Calculated properties

Formula, Space group, Functional, Result
ScY8, #139, r2SCAN, volume of the unit cell 589.7 Å³; number of formula units Z 2
PtMnFe2B4, #6, MACE-MPA-0 (machine-learned potential), volume of the unit cell (8 atoms) 69.04 Å³